With HSE06 fit to orders, Monte Carlo, we obtain for NiRhF6 in R-3, rhombohedral a Curie temperature from HSE06 energy mapping of 47 K. With r2SCAN with HSE06 band edges, we obtain for interstitial Y in Y4GeO8 in Pnma (in the growth that favours it most) (remark: further charges may be stable) a defect formation energy ΔHD,q (q = +3, EF = EV) of -3.11 eV, a defect formation energy ΔHD,q (q = +2, EF = EV) of 0.08 eV and a defect formation energy ΔHD,q (q = +1, EF = EV) of 1.93 eV. With DFT (r2SCAN), we obtain for V3RhN in Pm-3m, cubic a plasma frequency of 3.83 eV, an rms band velocity at the Fermi level of 3.16 ×10⁵ m/s and a ρ0 × λ of 11.3 ×10⁻¹⁶ Ω m². Calculations on La2AlSn2 in C2/m with DFT (r2SCAN) yield a Sn 5s orbital occupancy per atom of 1.3, an occupied Sn 5s band center relative to the Fermi level of -7.57 eV, a Sn 5p orbital occupancy per atom of 2.8 and an occupied Sn 5p band center relative to the Fermi level of -2.30 eV. With DFT (r2SCAN), we obtain for Hf3Nb2Ga3 in P63/mcm an elastic stiffness C11 of 276 GPa, an elastic stiffness C12 of 108 GPa, an elastic stiffness C13 of 67.3 GPa, an elastic stiffness C33 of 283 GPa and an elastic stiffness C44 of 89.2 GPa. Calculations on IrPt3 in R-3m with DFT (r2SCAN) yield an Ir 5d partial density of states at the Fermi level per eV per Ir atom of 1.58 and a Pt 5d partial density of states at the Fermi level per eV per Pt atom of 1.40. Calculations on IrAsP in P2_1/c, monoclinic with DFT (r2SCAN) yield an average Bader volume of Ir of 17.3 Å3, an average Bader volume of As of 17.0 Å3 and an average Bader volume of P of 15.1 Å3. With r2SCAN+rVV10, we obtain for Rb2HgPoS in P21/m an E above hull of 15 meV atom⁻¹, an atomisation energy per atom of 2.46 eV per atom, a density ρ of 5.20 g/cm³ and a formation energy per atom including spin-orbit coupling of -0.858 eV per atom.